tetragonal Al6PtMo (P4/nmm) by r2SCAN -> unit cell volume (16 atoms) 320.5 Å³
AlWN3 (P21/m) by MS0 -> unit cell volume (Z = 2) 132.7 Å³, volume per atom 13.27 Å³
tetragonal CuRu2Hf (P4/mmm) by mBEEF -> unit cell volume (Z = 1) 57.12 Å³, volume per atom 14.28 Å³
TaTiNb4Si4 (P4/m) by SCAN+rVV10 -> unit cell volume (Z = 1) 154.8 Å³
cubic V4GaSe8 by r²SCAN0 -> unit cell volume 1127 Å³, number of formula units Z 4, volume per atom 21.68 Å³
monoclinic Ta3GaO9 (C2/c) by HSE06 -> unit cell volume 863.2 Å³, number of atoms in the cell 52
Zr3S2Se4 (P-3m1) by PBE+D3(BJ) -> unit cell volume 211.3 Å³, number of atoms in the cell 9, volume per atom 23.48 Å³
hexagonal Ni7Zr (P-6m2) by MACE-MPA-0 (machine-learned potential) -> unit cell volume (Z = 1) 96.61 Å³